Calculated properties

Within GGA-PBEsol, monoclinic Sc4GeO8 [C2/m] is found to have a conventional cell volume (26 atoms) of 307.8 Å³ and a volume per atom of 11.84 Å³. Within r²SCAN, cubic Al20V2Er [Fd-3m] is found to have a conventional cell volume (184 atoms) of 2972 Å³ and a volume per atom of 16.15 Å³. monoclinic W4TiNbCN5 [Pm] was studied in r²SCAN, where its conventional cell volume (Z = 1) equals 122.4 Å³. PtPdPb4 [P4/mmm] was studied in SOGGA, where its conventional cell volume (Z = 1) equals 147.7 Å³. monoclinic Mn2NiF6 [P2] was studied in r2SCAN+U, where its conventional cell volume (18 atoms) equals 219.1 Å³. Within GGA-PBE, rock-salt GeS [Fm-3m] is found to have a conventional cell volume (Z = 4) of 160.2 Å³. TaMnPt2 [P4/mmm] was studied in r²SCAN, where its conventional cell volume equals 60.20 Å³, its number of formula units Z equals 1 and its volume per atom equals 15.05 Å³. Within HSE, monoclinic GaAlInAs2Sb [Cm] is found to have a conventional cell volume of 642.5 Å³, a number of formula units Z of 4 and a volume per atom of 26.77 Å³. SrGa2SiO6 [P21/c] was studied in r²SCAN, where its conventional cell volume equals 469.6 Å³, its number of atoms in the cell equals 40 and its volume per atom equals 11.74 Å³. orthorhombic FeGe4O4 [Ibam] was studied in rev-vdW-DF2 (remark: doubtful: two programs disagree under rev-vdW-DF2), where its conventional cell volume (Z = 4) equals 561.5 Å³. Within r²SCAN, orthorhombic Sn2PtCdO6 [Cmmm] is found to have a conventional cell volume (Z = 2) of 251.8 Å³. orthorhombic CaSiN2 [P2_12_12_1] was studied in HSE, where its conventional cell volume equals 190.7 Å³ and its number of formula units Z equals 4. Within GGA-PBE, tetragonal SnHf2Sr3O9 [P4/mmm] is found to have a conventional cell volume of 211.3 Å³ and a number of formula units Z of 1. Within GGA-PBEsol, rhombohedral AlScY2N4 [R3m] is found to have a conventional cell volume (hexagonal axes) of 288.2 Å³ and a number of formula units Z of 3. Within r²SCAN, tetragonal Ag5Ti2 [I4/mmm] is found to have a conventional cell volume of 240.7 Å³ and a number of formula units Z of 2. Within r²SCAN, orthorhombic Al3Ag [Pmmm] is found to have a conventional cell volume of 65.33 Å³, a number of formula units Z of 1 and a volume per atom of 16.33 Å³. tetragonal SrLiSb [P4/nmm] was studied in PET-OMat-S (machine-learned potential), where its conventional cell volume equals 168.2 Å³ and its number of formula units Z equals 2. Within r2SCAN+rVV10, Y6RhTe5 [C2/m] is found to have a conventional cell volume (Z = 2) of 693.8 Å³. monoclinic MgLiCl3 [C2/m] was studied in r2SCAN0, where its conventional cell volume (Z = 4) equals 406.6 Å³. monoclinic Co2NiSe4 was studied in r²SCAN, where its conventional cell volume equals 233.7 Å³ and its number of atoms in the cell equals 14. orthorhombic Fe2Mg2Se5 [Pmmn] was studied in r2SCAN+rVV10, where its conventional cell volume (Z = 6) equals 1211 Å³. tetragonal La2PbTe4 [I-42d] was studied in optB86b-vdW, where its conventional cell volume (28 atoms) equals 907.2 Å³. monoclinic SnCuAg2 [P2_1/m] was studied in GGA-PBE, where its conventional cell volume equals 145.3 Å³, its number of atoms in the cell equals 8 and its volume per atom equals 18.16 Å³. tetragonal VHoO4 [I4_1/amd] was studied in SCAN, where its conventional cell volume (24 atoms) equals 311.0 Å³. Within GGA-PBEsol, tetragonal YLaAg2S4 [I-4m2] is found to have a conventional cell volume (Z = 2) of 354.4 Å³. Within GGA-PBE, trigonal Al2YTiO6 [P-3m1] is found to have a conventional cell volume of 110.6 Å³, a number of formula units Z of 1 and a volume per atom of 11.06 Å³. rhombohedral AlCaC [R-3m] was studied in r²SCAN, where its conventional cell volume (hexagonal axes) equals 303.1 Å³ and its number of formula units Z equals 6. Within HSE, monoclinic YLa3O6 [Cm] is found to have a conventional cell volume (Z = 2) of 312.7 Å³ and a volume per atom of 15.64 Å³. Within r2SCAN+rVV10, SrY2Se3 [Immm] is found to have a conventional cell volume of 304.7 Å³ and a number of formula units Z of 2. Within GGA-PBEsol, marcasite-type RuN2 is found to have a conventional cell volume (Z = 2) of 52.74 Å³. AuAgSn4 [R-3m] was studied in GGA-PBEsol, where its conventional cell volume (hexagonal axes) equals 445.8 Å³ and its number of formula units Z equals 3. rhombohedral IrCo3Sc2 [R-3m] was studied in r²SCAN, where its conventional cell volume (hexagonal axes, 18 atoms) equals 261.2 Å³ and its volume per atom equals 14.51 Å³.